DFT results

We ran r2SCAN meta-GGA on MnFeGe (manganese iron germanide) in P-3m1 and found that its rate of change of the top mode's frequency with pressure is 3.4 cm-1/GPa, its mode Grüneisen parameter of the highest-frequency phonon is 1.08, its minimum mode Grüneisen parameter for frequencies at or above 50 cm-1 is 0.99 and its bulk modulus is 87 GPa.